{"formula": "diamond (carbon)", "case": "(Be(C) + Ge(C)) complex", "xc": "DFT-r2SCAN", "binding energy (positive if they attract) (Be_C(0) + Ge_C(0) → Be_C–Ge_C(0)) [eV]": 2.97, "binding energy (positive if they attract) (Be_C(-1) + Ge_C(0) → Be_C–Ge_C(-1)) [eV]": 0.63, "binding energy (positive if they attract) (Be_C(-2) + Ge_C(0) → Be_C–Ge_C(-2)) [eV]": -1.34}